Crystal, Space group, Method, Calculated bandgap energy [eV]
TiRu2MoN4, P3m1, BLYP, 0.00
K4TlNp3O12, Im-3m, HSE06 hybrid DFT, 0.31